DFT results

formula & space group & case & functional & remark & result \\
\hline
CeSnO4 & P4/mmm & -1.5% biaxial strain in the (001) plane & PBEsol & without LO-TO splitting & highest-frequency Γ mode without LO–TO splitting 608 cm-1 \\
Ga$_4$As$_4$H$_4$ICl$_3$ & Pm & - & an independent-particle absorption spectrum (r2SCAN+rVV10, shifted to HSE06's gap) & - & calculated absorption onset relative to the band gap 0.44 eV; birefringence (λ = 589 nm) 0.739; 589 nm refractive index 2.66 \\
PrSbO4 & P21/c & - & r²SCAN & - & dimensionless Fröhlich coupling strength for electrons 2.01; stabilisation energy of the electron polaron 126 meV; polaron mass for electrons 0.81 mₑ; hole polaron coupling constant (Froehlich alpha) 5.71; effective LO phonon energy ħω_LO 61 meV \\
BiVAs2 & R3m & - & rev-vdW-DF2 & - & atomic volume 21 Å3/atom \\